Calculated properties

Compound	Space group	System	Method	Remark	Energy of CH4's fragments side by side in r2SCAN [eV]
ordered TaGa2.5Al0.5	No. 119	(114) surface plane	DFT (r2SCAN)	on (114), C next to Ta, H to Al and Ta	0.60